| Compound | Space group | Functional | Remark | Bulk over shear modulus | Longitudinal sound speed [km/s] | Transverse sound speed [km/s] | Mean sound speed [km/s] | Debye temperature [K] | Minimum lattice thermal conductivity [W/(m K)] |
|---|---|---|---|---|---|---|---|---|---|
| CaLaRh2N2 (calcium lanthanum rhodium nitride) | P-4m2, #115 | DFT (r2SCAN) | metallic, and in good metals electrons carry most of the heat | 2.45 | 5.36 | 2.75 | 3.08 | 356 | 0.91 |